Calculations on monoclinic Sc6GeAs2S3 (C2/m) with DFT (r2SCAN) yield an elastic constant (C46) of -9.2 GPa.
Calculations on rhombohedral Sc4MgRhGa2 (R-3m) with DFT (r2SCAN) yield an elastic constant (C11) of 148 GPa, an elastic constant (C12) of 68.2 GPa, an elastic constant (C13) of 37.5 GPa, an elastic constant (C33) of 183 GPa, an elastic constant (C44) of 34.2 GPa and an elastic constant (C14) of -10.3 GPa.